Simulation summary

According to DFT-LDA, the (100) surface of WPt3 in I4/mmm (7.8 Å film) (remark: doubtful: it includes the strain energy of another functional's geometry) has a surface energy γ of 2.8 J m⁻². According to r2SCAN meta-GGA, a ZrGa2(110) slab in P4/nmm, no. 129 has a surface energy γ of 1.2 J m⁻². At the BLYP level, a HfMoN2(11-20) slab in P-6m2, no. 187 (film thickness 4.5 Å) (remark: doubtful: it includes the strain energy of another functional's geometry) shows a surface energy γ of 1.2 J m⁻². At the PET-OMat-S (machine-learned potential) level, a Ta2WMo2(010) slab in Cm, no. 8 (film thickness 6.8 Å) shows a surface energy γ of 2.8 J m⁻². According to r2SCAN meta-GGA, the (100) surface of TlPaO3 in Pm-3m (another cut) (remark: may be polar) has a surface energy γ of 1.3 J m⁻². At the r2SCAN meta-GGA level, the (10-14) surface of La2SF4 in R-3m shows a surface energy γ of 0.7 J m⁻². At the DFT (PBE) level, an Ag2PdO2(010) slab in Immm, no. 71 (film thickness 9.1 Å) shows a surface energy γ of 0.7 J m⁻². According to r2SCAN meta-GGA, a ThOsSi3(102) slab in I4mm, no. 107 has a surface energy γ of 1.8 J m⁻². According to r2SCAN meta-GGA, the (001) surface of ReRh in Pmma has a surface energy γ of 2.8 J m⁻². At the r2SCAN meta-GGA level, a MoB2P4(0001) slab in P63mc, no. 186 (remark: may be polar) shows a surface energy γ of 1.9 J m⁻². According to r2SCAN meta-GGA, a LaMgAl(210) slab in Pnma, no. 62 has a surface energy γ of 1.0 J m⁻². At the r2SCAN meta-GGA level, an AcGaGe(0001) slab in P6/mmm, no. 191 shows a surface energy γ of 1.3 J m⁻². According to r2SCAN+rVV10, the (211) surface of cubic BaZrO3 in Pm-3m has a surface energy γ of 1.6 J m⁻². At the DFT (PBE) level, a Ruddlesden-Popper barium orthoplumbate(001) slab (film thickness 20.1 Å) shows a surface energy γ of 0.5 J m⁻². According to PET-MAD-S 1.6 (machine-learned potential), a SnGeO4(100) slab in Cmmm, no. 65 (film thickness 9.7 Å) has a surface energy γ of 1.4 J m⁻². At the r2SCAN+rVV10 level, the (001) surface of BaNH in Cmcm shows a surface energy γ of 0.4 J m⁻². According to DFT (PBE), the (0001) surface of rhodplumsite (Rh3Pb2S2) (alt. termination) has a surface energy γ of 0.4 J m⁻². According to r2SCAN+rVV10, the (001) surface of Zr11Te8 in P2/m has a surface energy γ of 0.5 J m⁻². At the r2SCAN+rVV10 level, a Cs2YbI2Cl2(116) slab in I4/mmm, no. 139 (remark: may be polar) shows a surface energy γ of 0.4 J m⁻². At the r2SCAN+rVV10 level, the (10-10) surface of CsMgCl3 (cesium magnesium chloride) in P63/mmc, no. 194 shows a surface energy γ of 0.2 J m⁻². According to DFT (PBEsol), an AuCu2Sn3(110) slab in C2/m, no. 12 (film thickness 4.1 Å) has a surface energy γ of 0.8 J m⁻². According to r2SCAN meta-GGA, an YPb3(111) slab in Pm-3m, no. 221 has a surface energy γ of 0.4 J m⁻². According to r2SCAN meta-GGA, a Mg5Cu3Sb5(010) slab in Imm2, no. 44 has a surface energy γ of 0.6 J m⁻². According to DFT (PBE), the (211) surface of BaAu in Pm-3m has a surface energy γ of 0.4 J m⁻². According to PBE+D3, the (100) surface of Al2PAs in P-4m2 (6.0 Å film) (remark: doubtful: it includes the strain energy of another functional's geometry) has a surface energy γ of 1.0 J m⁻². At the PW91 level, a MgZnO2(11-20) slab in R-3m, no. 166 (film thickness 9.0 Å) shows a surface energy γ of 2.0 J m⁻². At the PET-MAD-S 1.6 (machine-learned potential) level, a Sc3InN4(11-20) slab in R-3m, no. 166 (film thickness 6.4 Å) shows a surface energy γ of 2.5 J m⁻². At the rev-vdW-DF2 level, the (11-20) surface of Si3C2Sn in P3m1 (7.0 Å film) (remark: doubtful: it includes the strain energy of another functional's geometry) shows a surface energy γ of 0.9 J m⁻². Experimentally, Bi (phase not stated) has a mean surface energy of 0.55 J/m² (523 K). According to PET-OMAD-S (machine-learned potential), an α-bismuth(10-11) slab (film thickness 7.6 Å) has a surface energy γ of 0.3 J m⁻². At the r2SCAN meta-GGA level, the (11-23) surface of BaNi12Be6 in R-3m (no spin) shows a surface energy γ of 2.0 J m⁻². At the r2SCAN+rVV10 level, the (10-2) surface of CeP2 (cerium diphosphide) in P21/c, no. 14 shows a surface energy γ of 1.0 J m⁻². According to DFT (PBEsol), a rock-salt rubidium hydride(110) slab in Fm-3m, no. 225 (film thickness 10.5 Å) has a surface energy γ of 0.3 J m⁻².